Computed values

Calculations on PdPt2Ni12 (C2/m) with MACE-MPA-0 (machine-learned potential) yield a volume of the conventional unit cell (30 atoms) of 363.2 Å³.
With rigid-ion Morse (force field), we obtain for SnSi2O6 (C2) a volume of the conventional unit cell of 266.8 Å³ and a number of atoms in the cell of 18.
Calculations on TlPb2InF8 (P2/m) with r2SCAN yield a volume of the conventional unit cell of 201.1 Å³ and a number of formula units Z of 1.
With EAM (force field), we obtain for TiCoNiAl (P4_2/mmc) a volume of the conventional unit cell of 111.1 Å³, a number of atoms in the cell of 8 and a volume per atom of 13.89 Å³.
Calculations on Sr2HgUO6 (C2/m) with r2SCAN yield a volume of the conventional unit cell of 339.4 Å³, a number of formula units Z of 2 and a volume per atom of 16.97 Å³.
With revTPSS, we obtain for HfO2 (P42/nmc) a volume of the conventional unit cell (6 atoms) of 65.89 Å³ and a volume per atom of 10.98 Å³.
Calculations on Al5N2As3 (Imm2) with HSE06 yield a volume of the conventional unit cell of 336.0 Å³ and a number of formula units Z of 2.
Calculations on ordered Cd0.5Zn0.5As2 (F222) with r2SCAN+rVV10 yield a volume of the conventional unit cell (24 atoms) of 550.1 Å³.
Calculations on Ba2SrO3 (Cmcm) with PET-OMat-S (machine-learned potential) yield a volume of the conventional unit cell (Z = 4) of 482.6 Å³ and a volume per atom of 20.11 Å³.
Calculations on MgBePN3 (Cc) with r2SCAN yield a volume of the conventional unit cell (Z = 4) of 221.3 Å³.
Calculations on LuNdO2 (R-3m) with PBEsol yield a volume of the conventional unit cell (hexagonal axes) of 165.9 Å³ and a number of formula units Z of 3.
With r2SCAN, we obtain for perovskite barium stannate a volume of the conventional unit cell of 70.51 Å³ and a number of formula units Z of 1.